- Ti2GeSi3 in C2, (100) surface, 4.2 Å film: GGA-PBEsol surface energy 1.74 J/m2
- Rb4Ni3F12 in P2/m: r²SCAN+U (remark: the magnetic order is undecided) net moment 0.21 μB/atom